Calculated properties

| Crystal | Space group | System | Theory | Result |
|---|---|---|---|---|
| titanium(II) telluride (TiTe) | P4/nmm, No. 129 | - | PBEsol+DMFT | electronic heat capacity coefficient γ 3.002 mJ/(mol K²) |
| MgAuAl2 | Cmcm, No. 63 | - | r2SCAN meta-GGA | energy above hull 0.0 meV/atom; cohesive energy 3.48 eV/atom; states at Fermi level 0.31 per eV per atom; unenhanced Sommerfeld coefficient 2.92 mJ/(mol K²); density 6.37 g/cm³; formation energy with spin-orbit coupling -0.428 eV/atom |
| MnCo3Pd | Imm2, No. 44 | - | PBEsol+DMFT | electronic heat capacity coefficient γ 67.00 mJ/(mol K²) |
| Ca4AgAu3 | I4/mmm, No. 139 | - | r2SCAN meta-GGA | energy above hull 35 meV/atom; cohesive energy 3.37 eV/atom; states at Fermi level 0.71 per eV per atom; unenhanced Sommerfeld coefficient 13.28 mJ/(mol K²); density 7.51 g/cm³; formation energy with spin-orbit coupling -0.694 eV/atom |
| Cs3NaCr2O8 | P-3m1 | - | r2SCAN meta-GGA | vibrational entropy (50 K) 78 J/(mol K); vibrational entropy (100 K) 179 J/(mol K); vibrational entropy (200 K) 325 J/(mol K); vibrational entropy (298 K) 427 J/(mol K); vibrational entropy (600 K) 637 J/(mol K); vibrational entropy (1000 K) 806 J/(mol K) |
| Ba2NiIn | Cm | - | r2SCAN+rVV10 | energy above hull 150 meV/atom; cohesive energy 3.18 eV/atom; states at Fermi level 0.84 per eV per atom; unenhanced Sommerfeld coefficient 7.92 mJ/(mol K²); density 4.78 g/cm³ |
| NbWSi | Fmmm, No. 69 | - | PBEsol+DMFT | electronic heat capacity coefficient γ 6.216 mJ/(mol K²) |
| Ni3Au4 | I4/mmm, No. 139 | uniaxial strain ∥ [100]: -2.4% | PBEsol+DMFT | electronic heat capacity coefficient γ 36.855 mJ/(mol K²) |
| Hf4Co2Cu | R-3m, No. 166 | - | PBEsol+DMFT | electronic heat capacity coefficient γ 19.145 mJ/(mol K²) |
| NbZnGa | P4/nmm, No. 129 | - | r2SCAN meta-GGA | energy above hull 89 meV/atom; cohesive energy 3.84 eV/atom; states at Fermi level 0.17 per eV per atom; unenhanced Sommerfeld coefficient 1.17 mJ/(mol K²); density 8.13 g/cm³ |
| Y6Mg2ON | Fm-3m, No. 225 | - | r2SCAN meta-GGA | energy above hull 9 meV/atom; cohesive energy 4.66 eV/atom; states at Fermi level 0.45 per eV per atom; unenhanced Sommerfeld coefficient 10.7 mJ/(mol K²); density 4.43 g/cm³ |
| Mn2Ga5 | P4/mbm, No. 127 | - | r2SCAN meta-GGA | energy above hull 18 meV/atom; cohesive energy 3.10 eV/atom; states at Fermi level 0.35 per eV per atom; unenhanced Sommerfeld coefficient 5.81 mJ/(mol K²); density 7.32 g/cm³ |